r²SCAN+U fit to orders run on TiVF6 in P312 finished: magnon bandwidth from energy mapping = 26 meV, θCW (fit to energies of magnetic configurations) = 113 K, spin wave stiffness coefficient from exchange constants fitted to spin configurations = 112 meV Å²
r²SCAN+U fit to orders run on NaNiF3 in Pnma finished: magnon bandwidth from energy mapping = 40 meV, θCW (fit to energies of magnetic configurations) = -155 K, spin-wave speed c from a spin model fitted to the energies of magnetic orderings = 13.5 km/s, mean-field Néel temperature T_N from energy mapping = 152 K [experiment: Curie-Weiss temperature -280 K (orthorhombic)]
r²SCAN+U fit to orders run on MnCoK2F6 in P4/mmm finished: magnon bandwidth from energy mapping = 30 meV, θCW (fit to energies of magnetic configurations) = -166 K, spin-wave speed c from a spin model fitted to the energies of magnetic orderings = 7.5 km/s, mean-field Néel temperature T_N from energy mapping = 167 K
r²SCAN+U fit to orders run on CrNiF6 in R-3 finished: magnon bandwidth from energy mapping = 17 meV, θCW (fit to energies of magnetic configurations) = -52 K